Calculated properties

[r²SCAN] TlSe in R-3m: cell volume (hexagonal axes, 12 atoms) = 335.6 Å³
[GGA-PBEsol] Hf3Co2Li3 in P-62m: unit cell volume = 130.4 Å³, number of formula units Z = 1
[GGA-PBEsol] ZnAl2HfN4 in I-42m: unit cell volume (Z = 2) = 188.8 Å³
[r²SCAN] K3AuSeS in R3c: cell volume V (hexagonal axes, 36 atoms) = 1197 Å³
[r²SCAN] V2B3 in Cmcm: cell volume V = 164.6 Å³, number of formula units Z = 4, volume per atom = 8.230 Å³
[r²SCAN] chalcopyrite CaGeN2: volume of the unit cell = 210.2 Å³, number of atoms in the cell = 16, volume per atom = 13.14 Å³
[r2SCAN+rVV10] Ti5CuBi3 in P6_3/mcm: cell volume = 332.3 Å³, number of formula units Z = 2
[GGA-PBEsol] LaFeNi4 in P-6m2: unit cell volume = 83.39 Å³, number of formula units Z = 1
[r²SCAN] NiPt3Ge2 in Ibam: unit cell volume (24 atoms) = 355.0 Å³
[r2SCAN+rVV10] CsVF3 in P6_3/mmc: unit cell volume = 174.1 Å³, number of atoms in the cell = 10
[GGA-PBEsol] CrNi5 in P4/mmm: cell volume (6 atoms) = 62.75 Å³
[MACE-MPA-0 (machine-learned potential)] B1 VC: conventional cell volume (Z = 4) = 71.87 Å³